First-principles data

Np1 S6 Sr2 U1 [P2$_1$/c] by r2SCAN+rVV10 => mean Bader effective charge Q$_B$ of Sr 1.57 e, mean Bader effective charge Q$_B$ of U 2.13 e, mean Bader effective charge Q$_B$ of Np 2.04 e, mean Bader effective charge Q$_B$ of S -1.22 e
Ge3 Mo5 [I4/mcm] by DFT-r2SCAN => shear elastic modulus 106 GPa, Young's modulus E 275 GPa, Poisson's ratio ν 0.30, D$_{calc}$ 9.64 g/cm³, B 231 GPa, universal anisotropy index A^U 0.08
rocksalt RaO by DFT-r2SCAN => Voigt–Reuss–Hill shear modulus 32.52 GPa, E$_{Hill}$ 84.21 GPa, c$_{11}$ 117.9 GPa, c$_{12}$ 43.69 GPa, c$_{44}$ 29.78 GPa
Co1 Ir4 Rh3 [C2/m], recoil-free γ-ray resonance absorption by iridium-193 by DFT-r2SCAN => ⟨δ⟩ relative to Ir metal 0.51 mm/s
Al1 In1 O5 Sr2 [Cmc2$_1$] by DFT-r2SCAN => C$_{11}$ 240 GPa, C$_{12}$ 65.8 GPa, C$_{13}$ 41.7 GPa, C$_{22}$ 94.1 GPa, C$_{23}$ 68.7 GPa, C$_{33}$ 93.3 GPa
Ca1 Mg2 Sb2 [P$\bar{3}$m1], temperature: 600 K by r2SCAN+rVV10 => phonon thermal conductivity 2.8 W/(m·K), lattice contribution to thermal conductivity in the isotopically pure limit 2.8 W/(m·K), polycrystalline lattice thermal conductivity (100 nm grain size) 2.0 W/(m·K), lattice thermal diffusivity 1.9 mm²/s, isochoric heat capacity Cv 1.45 MJ/(m³ K), heat-capacity-weighted anharmonic linewidth (% of frequency) 3.3
Ni6In2N [Fm-3m] by PET-OMat-S (machine-learned potential) => Voigt–Reuss–Hill shear modulus 47.90 GPa, E$_{Hill}$ 130.2 GPa, c$_{11}$ 192.4 GPa, c$_{12}$ 134.9 GPa, c$_{44}$ 67.44 GPa, Voigt-Reuss-Hill Poisson ratio ν$_{VRH}$ 0.359
Ba2AgCu [R3m] by DFT-HSE06 => minimum optical phonon frequency ω$_{min}$ at the Γ point (imaginary modes negative) 45.55 cm^-1
MoSi2-type Au$_2$Al [I4/mmm], (001) biaxial strain, ε$_∥$ = +1%, ε$_⊥$ = 0 by PBEsol+SOC (remark: without LO-TO splitting) => highest Γ-point phonon frequency 187 cm^-1
Cu1 Sn2 Zr1 [P4/nmm] by DFT-r2SCAN => ħω_p 4.5 eV, rms electron speed at E$_F$ 0.57 ×10⁶ m/s, Fermi-level density of states g(E$_F$) summed over spin 0.48 per eV per atom, electron–phonon mass-enhancement parameter λ 0.51, transport e-ph coupling strength (λ$_{tr}$) 0.51, energy below which phonons contribute 50% of the transport coupling constant λ$_{tr}$ 13 meV
Co1 Ge1 Mn2 [F$\bar{4}$3m], (001) biaxial strain, ε$_∥$ = -3%, ε$_⊥$ = 0 by PET-OMat-S (machine-learned potential) => minimum optical phonon frequency ω$_{min}$ at the Γ point (imaginary modes negative) 236.1 cm^-1
As1 In3 Se3 [Cm], vacancy on the In sublattice (VIn), Wyckoff site 2a, (x, y, z) = (0, 0, 0), atomic chemical potentials minimizing the defect formation energy by r2SCAN+rVV10 with HSE06 band edges (remark: further charges may be stable) => E$_{form}$ at the VBM (q = -1) 2.31 eV, E$_{form}$ at the VBM (q = -2) 3.60 eV, E$_{form}$ at the VBM (q = -3) 4.99 eV
Mo3 Nb5 [P4/mmm], +1% (100) biaxial strain by r2SCAN+D3(BJ)-ATM => DOS within ~0.2 eV of E$_F$ 0.779 states/eV per atom, E(ε) − E(0) 4.578 meV per atom, average in-plane stress (tensile positive) 4.051 GPa
La2Ni2Pd [P4/mbm] by DFT-r2SCAN => calculated bandgap energy 0.00 eV
V4 Zr1 [I4/m] by PBEsol+DMFT => maximum long-time d-shell magnetic moment in the paramagnetic phase 0.401 Bohr magnetons, maximum instantaneous local moment of a d shell 1.964 Bohr magnetons, quasiparticle mass renormalisation 1.353
Ge1 In1 [F$\bar{4}$3m] by PET-OMat-S (machine-learned potential) => atomic volume 30.6 Å³/atom
Ga1 Ir4 Mg1 Sc2 [P4/mmm] by DFT-r2SCAN => T$_c$ (μ* = 0.10) 0.00 K, T$_c$ (μ* = 0.16) 0.00 K
Bi2Te3 [R3m], electrons by r2SCAN with spin–orbit coupling (remark: The undoped crystal's own electrons and holes change the coefficient by 10 μV/K or more up to 10¹⁸ per cm³ at 300 K, up to 10¹⁹ at 600 K and up to 10²⁰ at 900 K, and the second set's often at heavier doping and lower temperature too. Those values hang on the gap, and on giving electrons and holes the same relaxation time. r2SCAN usually makes a gap too narrow. HSE06 gives these bands a gap of 0.25 eV) => thermoelectric power at 900 K and a carrier density of 1e+18 cm⁻³ -53 μV/K, thermoelectric power at 900 K and a carrier density of 1e+19 cm⁻³ -79 μV/K, thermoelectric power at 900 K and a carrier density of 1e+20 cm⁻³ -138 μV/K
Au1 Cu1 Se4 [P2$_1$/m], (001) slab, outermost layer Se, subsurface Cu by DFT-r2SCAN => surface energy σ 0.25 J/m²
beta-MnS [F-43m] by DFT-r2SCAN => D$_{calc}$ 3.40 g/cm³, ΔE vs. competing phases -99 meV per atom, atomisation energy per atom 4.21 eV per atom [measured: density = 3.3 g/cm³ (β, cubic, 298 K); MnS (Fm-3m): cohesive energy = 4.03 eV per atom]
Ag2 Cd1 Si1 Te4 [I$\bar{4}$2m], in the unit cell of Ag$_2$ZnSiTe$_4$ by DFT-PBEsol => minimum optical phonon frequency ω$_{min}$ at the Γ point (imaginary modes negative) 17.81 cm^-1
B4 Sc3 [Immm] by DFT-r2SCAN => ω$_p$ 3.70 eV, root mean square (RMS) electron velocity on the Fermi surface 3.92 ×10⁵ m/s, electrical resistivity times electron MFP 14.9 ×10⁻¹⁶ Ω m², lowest Drude plasma frequency 2.90 eV, highest plasma frequency ω$_p$ in any direction 4.51 eV, ρλ along the most favorable axis 9.95 ×10⁻¹⁶ Ω m²
γ-GaSe [No. 160], Re on the Se site (site 2 of 2), 1 in 14 by DFT (LDA) (remark: doubtful: differences from other cells or methods may come from unequal k-meshes, smearings or other settings) => maximum spin magnetic moment on a single atom 2.044 Bohr magnetons
Br8 Ca2 Sn1 Sr1 [P2/m] by r2SCAN+rVV10 shifted to the HSE06 gap => RI at 589 nm (vibration direction 45° from a) 1.96, n at 589 nm along the indicatrix axis 45° from the crystallographic c axis 1.97, index of refraction for b-polarized light (589 nm) 1.99
Hf3SnC2Sb [R3m] by DFT-r2SCAN => bulk modulus K 58 GPa
Sc8InAl2 [Immm] by DFT-r2SCAN => Al 3p orbital occupancy per atom 2.9, centre of gravity of the occupied Al 3p states with respect to the Fermi energy -1.88 eV
rocksalt ScN, (110) biaxial strain, ε$_∥$ = +3%, ε$_⊥$ = 0 by DFT-r2SCAN => minimum optical phonon frequency ω$_{min}$ at the Γ point (imaginary modes negative) 209.4 cm^-1
2H-ScCuO$_2$, [0001]–[11$\bar{2}$0] shear strain: +1.12% by DFT-r2SCAN => minimum optical phonon frequency ω$_{min}$ at the Γ point (imaginary modes negative) 49.76 cm^-1
Li1 Na2 Se4 Ta1 [P$\bar{4}$2m] by r2SCAN+rVV10 => energy above the ground-state hull 83 meV per atom, atomisation energy per atom 3.97 eV per atom, D$_{calc}$ 2.95 g/cm³, formation energy per atom including spin-orbit coupling -1.086 eV per atom
Hf1 Pd1 Rh2 [P4/mmm] by DFT-r2SCAN => calculated band gap including spin-orbit coupling 0.00 eV
C4 Cr1 Mo5 N6 Ta4 [P3m1], near pair by PBEsol+DMFT => maximum long-time d-shell magnetic moment in the paramagnetic phase 2.211 Bohr magnetons, maximum instantaneous local moment of a d shell 2.783 Bohr magnetons
B2 Hf1 W1 [Amm2] by DFT-r2SCAN => DOS within ~0.2 eV of E$_F$ 0.158 states/eV per atom